First-principles data

C14H10O6S (P2_1/m, No. 11) by r2SCAN+rVV10 shifted to the HSE06 gap -> index of refraction at 15° to the a-axis for a wavelength of 589 nm 1.80, refractive index along the b axis at 589 nm 1.91, refractive index at 589 nm at 34° to the c axis 1.97
cubic YPt3(100) on top of β-BeO2H2(001) by r2SCAN+rVV10 (remark: this method failed a lab check: work of separation) -> work of interfacial separation 0.741 J/m2
In5IrYb (P4/mmm, No. 123) by r²SCAN -> unscreened plasma frequency 4.3 eV, ⟨v_F²⟩^(1/2) 0.65 ×10⁶ m/s, logarithmic average phonon frequency ω_log 9.3 meV, coupling-weighted RMS phonon energy 11 meV, product λ⟨ω²⟩ of electron-phonon coupling strength and mean-square phonon energy 32 meV², phonon energy at which the cumulative electron-phonon coupling λ(ω) reaches half its total 10 meV
ZnBa2SeO6 (Fm-3m, No. 225), -1.2% (001) biaxial strain by GGA-PBEsol -> frequency of the lowest Γ-point optical mode (negative values denote imaginary frequencies) 95.83 cm⁻¹